Simulation summary

Within HSE06, AlAsB3P3 (space group Amm2) is found to have a volume of the conventional unit cell of 228.6 Å³, a number of atoms in the cell of 16 and a volume per atom of 14.28 Å³.
Cs2F6GeMn2Sn (space group C2221) was studied in r2SCANh, where its cell volume V equals 878.9 Å³ and its number of formula units Z equals 4.
KYBeF6 (space group P21/m) was studied in r2SCAN, where its cell volume equals 235.6 Å³, its number of atoms in the cell equals 18 and its volume per atom equals 13.09 Å³.
Within PET-OMAD-S (machine-learned potential), BeBiPSn (space group Cc) is found to have a volume of the unit cell (16 atoms) of 385.2 Å³.
B4TiY (space group P6/mmm) was studied in LDA, where its volume of the conventional unit cell (Z = 1) equals 58.44 Å³ and its volume per atom equals 9.741 Å³.
Within r2SCAN, AuGa6Y (space group P4/mmm) is found to have a cell volume V (Z = 1) of 152.9 Å³.
Within r2SCAN, NPThZn (space group P4/nmm) is found to have a unit cell volume (8 atoms) of 144.3 Å³.
Within HSE06, BeMg3S4 (space group I-42m) is found to have a unit cell volume (16 atoms) of 324.2 Å³.
Within PBEsol, Al4Cu2Ni3Ru (space group P3m1) is found to have a unit cell volume (Z = 1) of 134.3 Å³.
Within r2SCAN, O3TcTl (space group Pm-3m) is found to have a volume of the conventional unit cell (Z = 1) of 61.75 Å³ and a volume per atom of 12.35 Å³.
AlGaN2 (space group P3m1) was studied in PBE, where its unit cell volume equals 44.82 Å³ and its number of atoms in the cell equals 4.
CaPd4Sb2Zn (space group R-3m) was studied in r2SCAN, where its unit cell volume (hexagonal axes) equals 460.1 Å³ and its number of atoms in the cell equals 24.
lithium azide (space group R-3m) was studied in HSEsol, where its unit cell volume (hexagonal axes) equals 128.3 Å³, its number of formula units Z equals 3 and its volume per atom equals 10.70 Å³.
Li2C2O4·10H2O (space group C2/m) was studied in r2SCAN+rVV10, where its unit cell volume (Z = 2) equals 624.0 Å³.
Within r2SCAN, Hg3I3Sb (space group Pm) is found to have a unit-cell volume of 276.3 Å³ and a number of atoms in the cell of 7.
Within HSEsol, GaNaTe2 (space group I4/mcm) is found to have a unit cell volume of 445.1 Å³ and a number of atoms in the cell of 16.